Calculated properties

formula; space group; functional; remark; result
rhombohedral Ra3Er4O9; R-3, rhombohedral; r2SCAN; 4f levels left out; calculated direct band gap 3.81 eV
Tl2PbF6; P-3m1; HSE06; -; "calculated direct band gap 4.41 eV; mass density 7.23 g cm⁻³; E_hull (compound itself excluded from the hull) 95 meV atom⁻¹"